Computed values

trigonal GaPHI (P3m1) | HSE06+D3 | calculated band gap: 1.48 eV
orthorhombic Pb$_3$ZrTi$_2$O$_9$ (Pmm2) | r2SCAN | hole mass (along b): 0.43 m_e | hole mass (along a): 0.53 m_e | hole mass (along c): 1.2 m_e
Sr2FeSnO6 (Fm-3m) | r2SCAN+U | absorption of a small sphere in water (400 to 700 nm): 8.3 μm²/μm³ | absorption of a small sphere in water (700 to 1350 nm): 21 μm²/μm³
orthorhombic Mg$_6$Zn$_2$Al (Immm) | r2SCAN | electrons per atom (filled shells, Zn 3d): 10 | band centre from the Fermi level (filled shells, Zn 3d): -7.77 eV | electrons per atom (filled shells, Al 3p): 3.6 | band centre from the Fermi level (filled shells, Al 3p): -2.67 eV
rhombohedral Ta$_2$V$_3$Mn (R-3m) | r2SCAN | calculated band gap: 0.00 eV
monoclinic AlGa$_3$N$_4$ (010) [wurtzite (11-20)] with a trigonal SrSb$_2$O$_6$ (10-12) overlayer | r2SCAN+rVV10 | work of separation: 1.82 J/m² | shortest distance across: 1.84 Å | interface dipole: -0.62 eV
tetragonal CaAu$_2$Ge$_2$ (I4/mmm), XPS Ca 2p3/2 signal | HSE06 | binding energy from the Fermi level: 345.66 eV
monoclinic RbNaAgCl$_3$ (P2$_1$/m) | r2SCAN+rVV10 shifted to the HSE06 gap | refractive index at 589 nm (at 37° from c): 1.70 | refractive index at 589 nm (along b): 1.71 | refractive index at 589 nm (at 18° from a): 1.72
θ-Al$_2$O$_3$, N substitutional on O complexed with the H interstitial (N$_{\mathrm{O}}$–H$_{\mathrm{i}}$) | PBE0 | transition level above valence band (+2/0): 1.15 eV | transition level above valence band (0/-2): 6.20 eV
cubic Mg$_6$PdO$_8$ (Fm-3m), n-type conduction | HSE06+SOC | Seebeck coefficient at 900 K (doping 1e+18 per cm³): -704 μV/K | Seebeck coefficient at 900 K (doping 1e+19 per cm³): -506 μV/K | Seebeck coefficient at 900 K (doping 1e+20 per cm³): -310 μV/K | Seebeck coefficient at 900 K (doping 1e+21 per cm³): -130 μV/K
amorphous In38Zn38Al24 oxide | r2SCAN+rVV10 (remark: a learned potential made the glass) | density: 5.579 g/cm³ | Young's modulus: 108.937 GPa | mean coordination of the cations: 4.786 | mean bond length: 2.021 Å | formation energy: -2.066 eV/atom
cubic HfRuCu$_4$ (F-43m) | HSE06 (remark: doubtful: it includes the strain energy of another functional's geometry) | formation energy: -0.07 eV per atom
trigonal TlGeRuO$_6$ (P312) | r2SCAN | Curie Weiss temperature: -321 K
Ca3Sm2UP6 (C2/m) | r2SCAN | nearest neighbours (U–P): 2.68 Å | nearest neighbours (Sm–P): 2.88 Å | nearest neighbours (Ca–P): 2.90 Å
rock-salt MgO, migration of the Sc$_{\mathrm{Mg}}$–Va$_{\mathrm{Mg}}$ pair, 1- charge state | CCSD(T) embedded in RPA+ (remark: this method missed its lab check) | migration barrier (in all three dimensions): 3.06 eV
AlN, Mg migration by the interstitial mechanism, wurtzite, charge +2 | RPA+ on HSE06's orbitals (remark: this method missed its lab check) | migration barrier (within the (0 0 1) plane): 1.97 eV
tetragonal Hf$_5$MnSn$_2$ (I4/mcm) | r2SCAN | field gradient Vzz (Mn): -0.43 ×10²¹ V/m² | field gradient's asymmetry (Mn): 0.00 | quadrupole coupling size (Mn): 3.41 MHz | highest NQR line (Mn): 1.02 MHz | field gradient Vzz (Sn): 14.7 ×10²¹ V/m² | field gradient's asymmetry (Sn): 0.82
rhombohedral SrPtCuZn (R3m), uniaxial [1-100] strain of +2.4% | PBEsol | volume: 21.1 Å³ per atom
Zr2Cr3Ir (R-3m) | r2SCAN | density of states within about 0.2 eV of the Fermi level: 0.951 states/eV per atom
hexagonal ScTe (P6$_3$/mmc), biaxial ε$_∥$ = +1.6%, (0001) plane | r2SCAN | lowest optical phonon at the zone centre (negative if imaginary): 74.01 cm⁻¹
cubic MnRuPdAl (F-43m) | r2SCAN | volume: 13.8 Å³ per atom
orthorhombic LaIr$_2$B$_2$ (Fddd) | r2SCAN | volume: 15.3 Å³ per atom
amorphous Si89Al11 oxynitride with 30% N | a learned potential | density: 2.578 g/cm³ | number density: 77.355 atoms/nm³ | mean coordination of the cations: 4.002
tetragonal Pd$_2$NiSn (P4/nmm) | PET-OMat-S (machine-learned potential) (remark: without LO-TO splitting) | highest zone-center phonon: 215 cm⁻¹